Task: estimate the r²SCAN result for Ca2 Ge1 N2 (#64).
Answer: formation energy relative to the convex hull 6 meV/atom, cohesive energy (E$_{coh}$) 4.49 eV atom⁻¹, total DOS at the Fermi energy 0.04 per eV per atom, unenhanced Sommerfeld coefficient γ 0.45 mJ/(mol K²) and ρ 3.83 g cm⁻³

Q: What does r²SCAN give for Heusler Ru$_2$MnGe?
A: The formation energy relative to the convex hull is 0.0 meV/atom, the cohesive energy (E$_{coh}$) is 5.28 eV atom⁻¹, the total DOS at the Fermi energy is 0.52 per eV per atom, the unenhanced Sommerfeld coefficient γ is 4.96 mJ/(mol K²) and the ρ is 10.29 g cm⁻³.

Task: estimate the r²SCAN+rVV10 result for Cu2At3 (Imm2).
Answer: formation energy relative to the convex hull 5 meV/atom, total DOS at the Fermi energy 0.73 per eV per atom, unenhanced Sommerfeld coefficient γ 8.65 mJ/(mol K²), ρ 7.73 g cm⁻³ and formation energy E$_f$ calculated with spin–orbit coupling (SOC) 0.025 eV atom⁻¹

Q: What does r²SCAN give for intermetallic TaMnCoRu (#216)?
A: The formation energy relative to the convex hull is 28 meV/atom, the cohesive energy (E$_{coh}$) is 5.86 eV atom⁻¹, the total DOS at the Fermi energy is 0.25 per eV per atom, the unenhanced Sommerfeld coefficient γ is 2.36 mJ/(mol K²), the ρ is 11.69 g cm⁻³ and the formation energy E$_f$ calculated with spin–orbit coupling (SOC) is -0.318 eV atom⁻¹.

Q: What does r²SCAN give for W3Fe (Cmmm)?
A: The formation energy relative to the convex hull is 110 meV/atom, the cohesive energy (E$_{coh}$) is 7.03 eV atom⁻¹, the total DOS at the Fermi energy is 0.49 per eV per atom, the unenhanced Sommerfeld coefficient γ is 4.64 mJ/(mol K²), the ρ is 16.86 g cm⁻³ and the formation energy E$_f$ calculated with spin–orbit coupling (SOC) is 0.117 eV atom⁻¹.

Task: estimate the r²SCAN result for half-Heusler MgNiBi (F-43m).
Answer: formation energy relative to the convex hull 0.0 meV/atom, cohesive energy (E$_{coh}$) 3.09 eV atom⁻¹, total DOS at the Fermi energy 0.48 per eV per atom, unenhanced Sommerfeld coefficient γ 3.36 mJ/(mol K²), ρ 8.14 g cm⁻³ and formation energy E$_f$ calculated with spin–orbit coupling (SOC) -0.173 eV atom⁻¹

Q: What does r²SCAN give for MnPd2Pt9 (P4/mmm)?
A: The formation energy relative to the convex hull is 0.0 meV/atom, the cohesive energy (E$_{coh}$) is 5.41 eV atom⁻¹, the total DOS at the Fermi energy is 1.32 per eV per atom, the unenhanced Sommerfeld coefficient γ is 37.3 mJ/(mol K²), the ρ is 18.55 g cm⁻³ and the formation energy E$_f$ calculated with spin–orbit coupling (SOC) is -0.192 eV atom⁻¹.

Task: estimate the r²SCAN result for CmIrO4 (P21/c).
Answer: formation energy relative to the convex hull 15 meV/atom, cohesive energy (E$_{coh}$) 5.69 eV atom⁻¹, total DOS at the Fermi energy 0.29 per eV per atom, unenhanced Sommerfeld coefficient γ 0.83 ×10⁻⁴ k_B/K per atom, ρ 11.01 g cm⁻³ and total magnetization 5 μB per formula unit

Task: estimate the r²SCAN+rVV10 result for rubidium silver uranium selenide (Rb$_3$AgU$_2$Se$_6$) (#12).
Answer: formation energy relative to the convex hull 45 meV/atom, cohesive energy (E$_{coh}$) 4.21 eV atom⁻¹, total DOS at the Fermi energy 0.18 per eV per atom, unenhanced Sommerfeld coefficient γ 5.0 mJ/(mol K²), ρ 6.01 g cm⁻³ and formation energy E$_f$ calculated with spin–orbit coupling (SOC) -1.385 eV atom⁻¹

Task: estimate the r²SCAN result for intermetallic Zr$_3$Co$_2$Zn$_9$ (#71).
Answer: formation energy relative to the convex hull 50 meV/atom, cohesive energy (E$_{coh}$) 3.07 eV atom⁻¹, total DOS at the Fermi energy 0.49 per eV per atom, unenhanced Sommerfeld coefficient γ 16.2 mJ/(mol K²) and ρ 7.60 g cm⁻³

Task: estimate the r²SCAN result for intermetallic AgZn$_6$Al$_2$ (#12).
Answer: formation energy relative to the convex hull 45 meV/atom, cohesive energy (E$_{coh}$) 2.07 eV atom⁻¹, total DOS at the Fermi energy 0.21 per eV per atom, unenhanced Sommerfeld coefficient γ 4.32 mJ/(mol K²) and ρ 6.36 g cm⁻³

Task: estimate the r²SCAN+rVV10 result for Pm2TbIn3Te6 (C2/m) (remark: 4f levels left out).
Answer: formation energy relative to the convex hull 31 meV/atom, total DOS at the Fermi energy 0.02 per eV per atom, unenhanced Sommerfeld coefficient γ 0.7 mJ/(mol K²), ρ 6.33 g cm⁻³ and formation energy E$_f$ calculated with spin–orbit coupling (SOC) -1.137 eV atom⁻¹

Q: What does r²SCAN give for intermetallic Ti$_3$Ni$_2$Au$_3$ (#189)?
A: The formation energy relative to the convex hull is 24 meV/atom, the cohesive energy (E$_{coh}$) is 4.66 eV atom⁻¹, the total DOS at the Fermi energy is 0.65 per eV per atom, the unenhanced Sommerfeld coefficient γ is 12.24 mJ/(mol K²), the ρ is 11.64 g cm⁻³ and the formation energy E$_f$ calculated with spin–orbit coupling (SOC) is -0.485 eV atom⁻¹.

Task: estimate the r²SCAN result for intermetallic NdZn$_5$ (#191).
Answer: formation energy relative to the convex hull 0.0 meV/atom, total DOS at the Fermi energy 0.32 per eV per atom, unenhanced Sommerfeld coefficient γ 4.56 mJ/(mol K²) and ρ 7.57 g cm⁻³

Task: estimate the r²SCAN result for intermetallic ScMgZn (#194).
Answer: formation energy relative to the convex hull 7 meV/atom, cohesive energy (E$_{coh}$) 2.67 eV atom⁻¹, total DOS at the Fermi energy 0.57 per eV per atom, unenhanced Sommerfeld coefficient γ 4.02 mJ/(mol K²) and ρ 3.87 g cm⁻³

Task: estimate the r²SCAN result for La3Rh4As4 (Immm).
Answer: formation energy relative to the convex hull 12 meV/atom, cohesive energy (E$_{coh}$) 5.29 eV atom⁻¹, total DOS at the Fermi energy 0.36 per eV per atom, unenhanced Sommerfeld coefficient γ 9.2 mJ/(mol K²) and ρ 8.41 g cm⁻³

Q: What does r²SCAN give for rhodium indium phosphide (Rh$_2$InP) (#59)?
A: The formation energy relative to the convex hull is 0.0 meV/atom, the cohesive energy (E$_{coh}$) is 4.89 eV atom⁻¹, the total DOS at the Fermi energy is 0.28 per eV per atom, the unenhanced Sommerfeld coefficient γ is 2.68 mJ/(mol K²) and the ρ is 8.93 g cm⁻³.

Task: estimate the r²SCAN result for Ni12Sn3Sb (P4/mmm).
Answer: formation energy relative to the convex hull 5 meV/atom, cohesive energy (E$_{coh}$) 4.39 eV atom⁻¹, total DOS at the Fermi energy 0.27 per eV per atom, unenhanced Sommerfeld coefficient γ 10.2 mJ/(mol K²), ρ 9.78 g cm⁻³ and formation energy E$_f$ calculated with spin–orbit coupling (SOC) -0.126 eV atom⁻¹

Task: estimate the r²SCAN result for intermetallic Sr$_4$RhAg$_2$ (#12).
Answer: formation energy relative to the convex hull 46 meV/atom, cohesive energy (E$_{coh}$) 2.83 eV atom⁻¹, total DOS at the Fermi energy 0.56 per eV per atom, unenhanced Sommerfeld coefficient γ 9.24 mJ/(mol K²) and ρ 4.71 g cm⁻³

Q: What does r²SCAN give for intermetallic CaY$_2$In$_9$ (#123)?
A: The formation energy relative to the convex hull is 12 meV/atom, the cohesive energy (E$_{coh}$) is 3.15 eV atom⁻¹, the total DOS at the Fermi energy is 0.47 per eV per atom, the unenhanced Sommerfeld coefficient γ is 13.3 mJ/(mol K²) and the ρ is 6.97 g cm⁻³.

Q: What does r²SCAN give for intermetallic Ni$_5$Zn (#65)?
A: The formation energy relative to the convex hull is 17 meV/atom, the cohesive energy (E$_{coh}$) is 4.19 eV atom⁻¹, the total DOS at the Fermi energy is 0.96 per eV per atom, the unenhanced Sommerfeld coefficient γ is 13.62 mJ/(mol K²) and the ρ is 9.16 g cm⁻³.

Q: What does r²SCAN give for S5 Sc5 Si1 (#12)?
A: The formation energy relative to the convex hull is 31 meV/atom, the cohesive energy (E$_{coh}$) is 5.54 eV atom⁻¹, the total DOS at the Fermi energy is 0.21 per eV per atom, the unenhanced Sommerfeld coefficient γ is 5.3 mJ/(mol K²) and the ρ is 3.16 g cm⁻³.

Q: What does r²SCAN give for intermetallic Mn$_3$Pt$_4$Ga (#139)?
A: The formation energy relative to the convex hull is 17 meV/atom, the cohesive energy (E$_{coh}$) is 5.14 eV atom⁻¹, the total DOS at the Fermi energy is 0.19 per eV per atom, the unenhanced Sommerfeld coefficient γ is 3.52 mJ/(mol K²), the ρ is 14.29 g cm⁻³ and the formation energy E$_f$ calculated with spin–orbit coupling (SOC) is -0.704 eV atom⁻¹.

Task: estimate the r²SCAN result for intermetallic Ba$_5$Zn$_5$Ga$_2$ (#12).
Answer: formation energy relative to the convex hull 83 meV/atom, cohesive energy (E$_{coh}$) 2.16 eV atom⁻¹, total DOS at the Fermi energy 0.66 per eV per atom, unenhanced Sommerfeld coefficient γ 18.6 mJ/(mol K²) and ρ 4.82 g cm⁻³